First-principles data

r2SCAN+rVV10 predicts that the (100) NaCl-type SrTe surface has a surface energy σ of 0.43 J m-2.